First-principles data

At the r²SCAN level, iron pyrite (FeS2) shows an absorption length at 30.4 nm (TDDFT) of 50.9 nm, an absorption length at 58.4 nm (TDDFT) of 6.7 nm, a TD-DFT reflectivity R at λ = 30.4 nm of 0.69 % and a TD-DFT reflectivity R at λ = 58.4 nm of 34.4 %.